According to G0W0 from r2SCAN, magnesium orthotellurate [R-3] has a G₀W₀ valence-band complexity factor of 3.3, a mh* (G0W0, lightest direction) of 5.77 mₑ, a G₀W₀ quasiparticle hole mass in the direction of largest mass of 6.16 mₑ, an assured p-type complexity factor calculated with G0W0 of 3.3 and an assured G0W0 hole DOS effective mass of 9.88 mₑ.